Computed values

At the DFT (r2SCAN) level, LiPtIn4 (I4/mcm) shows a unit cell volume (24 atoms) of 506.6 Å³. At the DFT-PBEsol level, AlInGa2Sb4 (P-42m, #111) shows a cell volume V of 241.5 Å³ and a number of formula units Z of 1. At the DFT (r2SCAN) level, CaAg2Al3 (P6/mmm, #191) shows a cell volume V (6 atoms) of 115.1 Å³. According to hybrid DFT (HSE06), MgInI2Cl (P4/mmm) has a unit cell volume (5 atoms) of 166.5 Å³. According to DFT (r2SCAN), Zr4N (Cmmm) has a unit cell volume (Z = 2) of 196.0 Å³. At the DFT (r2SCAN) level, KZnHgAlS4 (C2, #5) shows a conventional cell volume (Z = 2) of 382.0 Å³ and a volume per atom of 23.88 Å³. According to r2SCAN+rVV10, K3BP2 (Immm, #71) has a conventional cell volume (Z = 2) of 346.6 Å³. At the PET-OMat-S (machine-learned potential) level, manganese selenide (MnSe) (P63/mmc, #194) (remark: not the ground state) shows a cell volume V of 76.43 Å³ and a number of formula units Z of 2. According to DFT (r2SCAN), Y6Ge17 (P-62m, #189) has a unit-cell volume of 515.0 Å³ and a number of atoms in the cell of 23. According to hybrid DFT (HSE06), ordered AgBS1.5Se0.5 (C2, #5) has a unit cell volume (16 atoms) of 268.6 Å³. According to DFT (r2SCAN), cadmium metaarsenate (CdAs2O6) (P-31m, #162) has a unit-cell volume (9 atoms) of 99.90 Å³. At the DFT (r2SCAN) level, LiRhV2O6 (Pnnm, #58) shows a cell volume (Z = 2) of 187.6 Å³. At the r2SCAN+rVV10 level, C12H6MnN2O4 (C2/c, #15) shows a cell volume (Z = 4) of 1158 Å³. According to DFT (LDA), TaNbRu3 (Cmcm) has a unit cell volume of 301.8 Å³ and a number of atoms in the cell of 20. According to DFT-PBEsol, Co3Mn (Pm-3m, #221) (remark: doubtful) has a unit cell volume (4 atoms) of 40.17 Å³. According to DFT (r2SCAN), Ce2NdY3N6 (C2/m, #12) has a unit-cell volume of 374.6 Å³, a number of formula units Z of 2 and a volume per atom of 15.61 Å³. According to r2SCAN+rVV10, CuIn3Te5 (P63/mmc, #194) has a unit cell volume of 537.8 Å³ and a number of atoms in the cell of 18. According to DFT-PBEsol, MnFe4Pt3 (Pmm2, #25) (remark: not the ground state; doubtful) has a volume of the unit cell (8 atoms) of 102.4 Å³. According to rVV10, AgSCO3F3 (R-3) has a conventional cell volume (hexagonal axes, Z = 6) of 782.6 Å³ and a volume per atom of 14.49 Å³. At the DFT (r2SCAN) level, Al2RhO5 (Pnnm, #58) shows a cell volume V of 378.2 Å³, a number of atoms in the cell of 32 and a volume per atom of 11.82 Å³. According to rev-vdW-DF2, TaReS2Te2 (P3m1) has a unit cell volume (Z = 1) of 133.8 Å³. At the PBEsol+D3(BJ) level, indium oxybromide (InOBr) (Pmmn, #59) shows a cell volume V (6 atoms) of 122.4 Å³ and a volume per atom of 20.40 Å³. At the DFT-PBEsol level, LaFePdSb2 (P4/nmm, #129) shows a cell volume V of 205.7 Å³ and a number of formula units Z of 2. According to DFT (r2SCAN), Sr2Pd7ZnP3 (I-4m2) has a conventional cell volume (Z = 2) of 454.5 Å³.